Simulation summary

ZrSe2 on Mo0.75W0.25S2; r2SCAN+rVV10 with HSE06 band edges (remark: this method failed a lab check: barrier for holes); VBO (Mo0.75W0.25S2 − ZrSe2) -0.172 eV
Zr5AlPb3 (P63/mcm), (10-10) surface, ending in Pb over Zr; r2SCAN; out-of-plane displacement of outer lead atoms (positive away from the slab centre) 0.07 angstrom
YbMgNiH4 (P213, No. 198); r2SCAN; energy above the convex hull 24 meV/atom; E_coh per atom 2.99 eV per atom; mass per unit volume 5.99 g/cm³; formation energy E_f calculated with spin–orbit coupling (SOC) -0.451 eV per atom
wurtzite AlN (P63mc, No. 186), S_N-Y_Al complex; HSE06 (remark: shallow levels aren't counted); most positive stable charge state 1 e; minimum stable charge 0 e